Within MACE-MPA-0 (machine-learned potential), tetragonal Ba$_8$LaYSe$_{10}$ [P4] is found to have an average volume per atom of 34.5 Å3/atom.